DFT results

r2SCAN run on ReMnIr6 (P-6m2) finished: total magnetic moment per atom = 0.00 μ_B/atom
r2SCAN run on monoclinic Gd7Ti5O20 (Pm) finished: theoretical density = 6.37 g/cm^3, E_compound − E_competing phases = 39 meV per atom, cohesive energy (E_coh) = 6.96 eV atom⁻¹
rev-vdW-DF2 run on α-diplatinum silicide finished: frequency of the lowest Γ-point optical mode (negative values denote imaginary frequencies) = 134.3 cm-1
r2SCAN+rVV10 run on HfTi3 (P63/mmc), partner: Cu(111) finished: adhesion energy per unit area on Cu(111) calculated with r2SCAN+rVV10 = 3.62 J m-2, wetting ratio with the copper (111) surface calculated using r2SCAN with the rVV10 van der Waals correction = 0.973, excess energy per unit area of the interface with copper (111) at the r²SCAN+rVV10 level = 0.58 J m-2
HSE06 run on monoclinic La2YScO8 (Cm) finished: calculated E_g = 5.27 eV
rev-vdW-DF2 run on orthorhombic ZrNb2WS8 (Pmm2) finished: cell volume per atom = 19.7 A^3/atom
optB86b-vdW+U run on cubic Gd3ScN (Pm-3m) finished: total magnetic moment per atom = 4.57 μ_B/atom
r2SCAN run on tetragonal Ba5Sb3H (I4/mcm) finished: cell volume per atom = 38.6 A^3/atom
r2SCAN + spin-orbit coupling run on monoclinic KCdCl2F (P2_1/m) finished: spin-orbit-induced spin splitting in the valence band = 0.00 meV, valence-band spin-splitting coefficient α = 0.00 eV Å, spin-orbit-induced spin splitting in the conduction band = 0.00 meV, conduction-band spin-splitting coefficient α = 0.00 eV Å
r2SCAN run on orthorhombic TiNb5Co4Ni2 (Imm2) finished: heat of formation = -0.11 eV atom⁻¹
r2SCAN + spin-orbit coupling run on triclinic Rb2AgAsS4 (P-1) finished: spin-orbit-induced spin splitting in the valence band = 0.00 meV, valence-band spin-splitting coefficient α = 0.00 eV Å, spin-orbit-induced spin splitting in the conduction band = 0.00 meV, conduction-band spin-splitting coefficient α = 0.00 eV Å
r2SCAN run on tetragonal NaAg8Al4 (I4/mmm) finished: heat of formation = -0.09 eV atom⁻¹
r2SCAN run on orthorhombic La2PdAg3 (Pmm2) finished: color coordinate L* = 76, a* value = 2, CIELAB b* (+ yellow, − blue) = 7, CIELAB chroma C* = 7
r2SCAN run on Ac2(CN2)S2 (C2/m) finished: B/G = 2.55, speed of longitudinal sound waves = 4.24 km s⁻¹, shear-wave speed c_s = 2.15 km s⁻¹, average sound velocity = 2.41 km s⁻¹, Debye temperature = 255 K, minimum phonon thermal conductivity = 0.60 W m-1 K-1
MS-PBEl run on Sc3AsS2 (Immm) finished: cell volume per atom = 19.0 A^3/atom
HISS run on monoclinic Ta2PdSe6 (C2/m), sulfur atom occupying a selenium lattice site (site 2 of 3), 1/18 substitution finished: electronic DOS in a window of about ±0.4 eV centered on the Fermi energy = 0.099 states/eV per atom